DFT-r2SCAN predicts that Y₄ZnPSe₂ (space group P2/m, no. 10) has a V_zz at the Zn nucleus of 4.17 ×10²¹ V/m², an EFG asymmetry parameter η at the Zn site of 0.65, an abs(C_Q) for Zn of 12.3 MHz, a highest-frequency Zn NQR line of 3.45 MHz, a V_zz at the P nucleus of -0.56 ×10²¹ V/m² and an EFG asymmetry parameter η at the P site of 0.92.
DFT-r2SCAN predicts that Ti2Se3 (space group R-3) has a V_zz at the Se nucleus of 3.00 ×10²¹ V/m² and an EFG asymmetry parameter η at the Se site of 0.40.
r2SCAN+rVV10 predicts that CdSe (space group Pm-3n) has a V_zz at the Cd nucleus of -6.72 ×10²¹ V/m², an EFG asymmetry parameter η at the Cd site of 0.00, a V_zz at the Se nucleus of 1.86 ×10²¹ V/m² and an EFG asymmetry parameter η at the Se site of 0.00.
DFT-r2SCAN gives Ba₂CuIn₄Ga₃ (space group P4̄m2, no. 115) a V_zz at the Ba nucleus of -3.73 ×10²¹ V/m², an EFG asymmetry parameter η at the Ba site of 0.77, an abs(C_Q) for Ba of 21.3 MHz, a highest-frequency Ba NQR line of 11.7 MHz, a V_zz at the Cu nucleus of -2.09 ×10²¹ V/m² and an EFG asymmetry parameter η at the Cu site of 0.00.
DFT-r2SCAN predicts that MgIrIn₄ (space group I4/mcm, no. 140) has a V_zz at the Mg nucleus of -3.34 ×10²¹ V/m², an EFG asymmetry parameter η at the Mg site of 0.00, an abs(C_Q) for Mg of 16.1 MHz, a highest-frequency Mg NQR line of 4.82 MHz, a V_zz at the In nucleus of -11.5 ×10²¹ V/m² and an EFG asymmetry parameter η at the In site of 0.73.
r2SCAN+rVV10 gives C₈H₁₆Br₂S₂Se (space group C2/c, no. 15) a V_zz at the Se nucleus of -93.9 ×10²¹ V/m², an EFG asymmetry parameter η at the Se site of 0.08, a V_zz at the S nucleus of -14.5 ×10²¹ V/m², an EFG asymmetry parameter η at the S site of 0.88, an abs(C_Q) for S of 24.3 MHz and a highest-frequency S NQR line of 13.6 MHz.
DFT-r2SCAN gives Sr2Pt6AlB (space group R-3m) a V_zz at the Sr nucleus of 1.81 ×10²¹ V/m², an EFG asymmetry parameter η at the Sr site of 0.00, an abs(C_Q) for Sr of 13.3 MHz, a highest-frequency Sr NQR line of 2.22 MHz, a V_zz at the Al nucleus of -4.45 ×10²¹ V/m² and an EFG asymmetry parameter η at the Al site of 0.00.
r2SCAN+rVV10 gives K₂ZnGeBr₆ (space group R3, no. 146) a V_zz at the Zn nucleus of 13.0 ×10²¹ V/m², an EFG asymmetry parameter η at the Zn site of 0.00, an abs(C_Q) for Zn of 38.2 MHz, a highest-frequency Zn NQR line of 11.5 MHz, a V_zz at the Ge nucleus of -3.55 ×10²¹ V/m² and an EFG asymmetry parameter η at the Ge site of 0.00.
r2SCAN+rVV10 gives FrCoS₂ (space group Immm, no. 71) a V_zz at the Fr nucleus of 12.9 ×10²¹ V/m², an EFG asymmetry parameter η at the Fr site of 0.29, a V_zz at the Co nucleus of -8.14 ×10²¹ V/m², an EFG asymmetry parameter η at the Co site of 0.02, an abs(C_Q) for Co of 82.7 MHz and a highest-frequency Co NQR line of 17.7 MHz.
DFT-r2SCAN predicts that Ca2Pd9Ga3 (space group C2/c) has a V_zz at the Ca nucleus of -1.06 ×10²¹ V/m², an EFG asymmetry parameter η at the Ca site of 0.49, an abs(C_Q) for Ca of 1.04 MHz and a highest-frequency Ca NQR line of 0.218 MHz.
DFT-r2SCAN predicts that Pt₈Cu₃B₂ (space group C2/m, no. 12) has a V_zz at the B nucleus of 1.00 ×10²¹ V/m², an EFG asymmetry parameter η at the B site of 0.16, an abs(C_Q) for B of 0.985 MHz and a highest-frequency B NQR line of 0.495 MHz.
DFT-r2SCAN predicts that Ni₂FeSi (space group P4/mmm, no. 123) has a V_zz at the Si nucleus of 1.06 ×10²¹ V/m² and an EFG asymmetry parameter η at the Si site of 0.00.
DFT-r2SCAN gives YCu5S4 (space group Immm) a V_zz at the Y nucleus of -1.81 ×10²¹ V/m² and an EFG asymmetry parameter η at the Y site of 0.16.
DFT-r2SCAN predicts that TiMoAs2 (space group P-3m1) has a V_zz at the Ti nucleus of -0.90 ×10²¹ V/m², an EFG asymmetry parameter η at the Ti site of 0.00, an abs(C_Q) for Ti of 5.35 MHz, a highest-frequency Ti NQR line of 1.15 MHz, a V_zz at the Mo nucleus of -4.78 ×10²¹ V/m² and an EFG asymmetry parameter η at the Mo site of 0.00.
DFT-r2SCAN predicts that V4CrNi (space group P4/mmm) has a V_zz at the Cr nucleus of 0.08 ×10²¹ V/m², an EFG asymmetry parameter η at the Cr site of 0.79, an abs(C_Q) for Cr of 0.303 MHz, a highest-frequency Cr NQR line of 0.166 MHz, a V_zz at the Ni nucleus of -0.56 ×10²¹ V/m² and an EFG asymmetry parameter η at the Ni site of 0.35.
DFT-r2SCAN predicts that BiTeO4F (space group C2/m) has a V_zz at the Bi nucleus of -9.00 ×10²¹ V/m², an EFG asymmetry parameter η at the Bi site of 0.57, an abs(C_Q) for Bi of 91.8 MHz, a highest-frequency Bi NQR line of 14.9 MHz, a V_zz at the Te nucleus of 5.42 ×10²¹ V/m² and an EFG asymmetry parameter η at the Te site of 0.80.